First-principles data

Bi$_{2}$Mg$_{2}$Ca (P$\bar{3}$m1) was studied in r²SCAN with spin–orbit coupling (remark: The undoped crystal's own electrons and holes change the coefficient by 10 μV/K or more up to 10¹⁸ per cm³ at 600 K and up to 10¹⁹ at 900 K, and the second set's often at heavier doping and lower temperature too. Those values hang on the gap, and on giving electrons and holes the same relaxation time. r2SCAN usually makes a gap too narrow. HSE06 gives these bands a gap of 0.51 eV), where its S$_{undoped}$(300 K) with DOS scattering equals 734 μV K⁻¹, its S$_{undoped}$(600 K) with DOS scattering equals 345 μV K⁻¹ and its S$_{undoped}$(900 K) with DOS scattering equals 226 μV K⁻¹.

Within r²SCAN with spin–orbit coupling, In$_{4}$AsP$_{3}$ (Amm2) (remark: The undoped crystal's own electrons and holes change the coefficient by 10 μV/K or more up to 10¹⁸ per cm³ at 900 K, and the second set's often at heavier doping and lower temperature too. Those values hang on the gap, and on giving electrons and holes the same relaxation time. r2SCAN usually makes a gap too narrow. HSE06 gives these bands a gap of 1.06 eV) is found to have a S$_{undoped}$(600 K) with DOS scattering of -611 μV K⁻¹ and a S$_{undoped}$(900 K) with DOS scattering of -394 μV K⁻¹.